DFT results

According to DFT (r2SCAN), CoRu₃ (space group Pm3̄m, cubic) has a volume of the unit cell (4 atoms) of 51.12 Å³.